Crystal & Symmetry & Case & Functional & Remark & Result & expt. \\
\hline
CaIr2Zn2B & P4/mmm & - & DFT-r2SCAN & - & energy above hull 38 meV/atom; cohesive energy 4.76 eV/atom; states at Fermi level 0.31 per eV per atom; unenhanced Sommerfeld coefficient 4.38 mJ/(mol K²); density 9.86 g/cm³; formation energy with spin-orbit coupling -0.502 eV/atom & - \\
CoAs$_2$ & P2$_1$/c & - & PET-OMAD-S (machine-learned potential) & - & lowest optical phonon at the zone centre (negative if imaginary) 92.52 cm⁻¹; mean linear thermal expansion coefficient at 300 K 8.320 10⁻⁶/K; mean Grüneisen parameter at 300 K 1.331; heat capacity at constant pressure at 300 K 68.94 J/(mol K); entropy at 298.15 K 81.33 J/(mol K) & standard entropy 92.9 J/(mol K) (298 K) \\
TaSiP & - & (100) film, about 8 Å thick (on the ordered crystal's own axes), with Nb for the outermost Ta & PBEsol+DMFT & - & electronic heat capacity coefficient γ 3.834 mJ/(mol K²) & - \\
ScNbRu$_2$ & Pmma & - & DFT-r2SCAN & - & energy above hull 25 meV/atom; cohesive energy 6.33 eV/atom; states at Fermi level 0.28 per eV per atom; unenhanced Sommerfeld coefficient 2.60 mJ/(mol K²); density 8.79 g/cm³ & - \\
Mg2CoIr5B2 & P4/mbm & - & DFT-r2SCAN & - & energy above hull 0.0 meV/atom; cohesive energy 6.05 eV/atom; states at Fermi level 0.35 per eV per atom; unenhanced Sommerfeld coefficient 8.1 mJ/(mol K²); density 14.16 g/cm³; formation energy with spin-orbit coupling -0.415 eV/atom & - \\
Sr$_2$Ca$_6$La & P$\bar{6}$m2 & - & DFT-r2SCAN & - & energy above hull 54 meV/atom; cohesive energy 2.17 eV/atom; states at Fermi level 0.67 per eV per atom; unenhanced Sommerfeld coefficient 14.31 mJ/(mol K²); density 2.24 g/cm³ & - \\
NbTiMn$_4$ & F$\bar{4}$3m & - & PBEsol+DMFT & - & electronic heat capacity coefficient γ 40.884 mJ/(mol K²) & - \\
amorphous Sn$_{0.66}$W$_{0.18}$Ge$_{0.16}$O$_{2.18}$ & - & - & r2SCAN+rVV10 & a learned potential made the glass & vibrational entropy at 300 K 2.41 k_B per atom; zero-point energy 71.9 meV/atom & - \\
C5H9N2O8Tm & C2221 & - & r2SCAN+rVV10 & - & isochoric heat capacity (50 K) 75 J/(mol K); isochoric heat capacity (100 K) 165 J/(mol K); isochoric heat capacity (200 K) 248 J/(mol K); isochoric heat capacity (298 K) 298 J/(mol K); isochoric heat capacity (600 K) 415 J/(mol K); isochoric heat capacity (1000 K) 503 J/(mol K) & - \\
CaPd$_3$P$_2$ & C2/m & - & DFT-r2SCAN & - & energy above hull 12 meV/atom; cohesive energy 4.38 eV/atom; states at Fermi level 0.38 per eV per atom; unenhanced Sommerfeld coefficient 5.40 mJ/(mol K²); density 7.04 g/cm³ & - \\
MoCoGe & Pnma & - & DFT-r2SCAN & - & energy above hull 50 meV/atom; cohesive energy 4.81 eV/atom; states at Fermi level 0.47 per eV per atom; unenhanced Sommerfeld coefficient 3.33 mJ/(mol K²); density 9.49 g/cm³ & - \\
CrFe$_4$Rh & F$\bar{4}$3m & +2.25% biaxial strain in the (001) plane & PBEsol+DMFT & - & electronic heat capacity coefficient γ 153.12 mJ/(mol K²) & - \\
Hf2RuSi2 & Immm & - & PBEsol+DMFT & - & electronic heat capacity coefficient γ 5.630 mJ/(mol K²) & - \\
NiSb with Bi on 5 of 10 Sb sites & - & - & DFT-r2SCAN & - & volume change on forming from the elements -18.7 %; heat of formation -0.113 eV/atom; energy above competing phases 0.015 eV/atom & - \\
Zr$_6$AlCrO$_2$ & Amm2 & at 4 GPa & PBEsol+DMFT & - & electronic heat capacity coefficient γ 18.44 mJ/(mol K²) & - \\
PdGeF$_6$ & R$\bar{3}$ & - & DFT-r2SCAN & - & vibrational entropy (50 K) 14.4 J/(mol K); vibrational entropy (100 K) 49.6 J/(mol K); vibrational entropy (200 K) 121.6 J/(mol K); vibrational entropy (298 K) 180.8 J/(mol K); vibrational entropy (600 K) 304.0 J/(mol K); vibrational entropy (1000 K) 402.4 J/(mol K) & - \\
CaLa3Se4 & Pm-3m & - & r2SCAN+rVV10 & - & energy above hull 33 meV/atom; cohesive energy 5.47 eV/atom; states at Fermi level 0.47 per eV per atom; unenhanced Sommerfeld coefficient 8.88 mJ/(mol K²); density 5.80 g/cm³ & - \\
Ti$_4$MoFe$_3$ & P4/mmm & - & DFT-r2SCAN & - & energy above hull 55 meV/atom; cohesive energy 4.94 eV/atom; states at Fermi level 0.50 per eV per atom; unenhanced Sommerfeld coefficient 9.36 mJ/(mol K²); density 7.01 g/cm³ & - \\
TiVB$_4$ & P6/mmm & - & DFT-r2SCAN & - & energy above hull 4 meV/atom; cohesive energy 6.63 eV/atom; states at Fermi level 0.31 per eV per atom; unenhanced Sommerfeld coefficient 4.38 mJ/(mol K²); density 4.84 g/cm³ & - \\
V$_2$S$_3$ & R$\bar{3}$c & - & PBEsol+DMFT & - & electronic heat capacity coefficient γ 5.365 mJ/(mol K²) & - \\
alpha-Co$_2$P$_2$O$_7$ & P2$_1$/c & - & r2SCAN+U & - & isochoric heat capacity (50 K) 24 J/(mol K); isochoric heat capacity (100 K) 74 J/(mol K); isochoric heat capacity (200 K) 141 J/(mol K); isochoric heat capacity (298 K) 180 J/(mol K); isochoric heat capacity (600 K) 238 J/(mol K); isochoric heat capacity (1000 K) 258 J/(mol K) & - \\
MnPd$_{14}$Sb & P4/mmm & - & DFT-r2SCAN & - & energy above hull 11 meV/atom; cohesive energy 4.16 eV/atom; states at Fermi level 1.01 per eV per atom; unenhanced Sommerfeld coefficient 37.9 mJ/(mol K²); density 11.38 g/cm³; formation energy with spin-orbit coupling -0.206 eV/atom & - \\
Ta2NiSi2 & C2/m & - & DFT-r2SCAN & - & energy above hull 34 meV/atom; cohesive energy 6.64 eV/atom; states at Fermi level 0.14 per eV per atom; unenhanced Sommerfeld coefficient 1.60 mJ/(mol K²); density 11.33 g/cm³; formation energy with spin-orbit coupling -0.666 eV/atom & - \\
Ca$_2$NiPd$_3$Ge$_4$ & P$\bar{4}$m2 & - & DFT-r2SCAN & - & energy above hull 54 meV/atom; cohesive energy 4.30 eV/atom; states at Fermi level 0.47 per eV per atom; unenhanced Sommerfeld coefficient 11.0 mJ/(mol K²); density 6.81 g/cm³ & - \\